Computed values

When Lu2BiO2 (I4/mmm) is calculated with DFT-r2SCAN, the unit cell volume is 190.0 Å³ and the number of atoms in the cell is 10.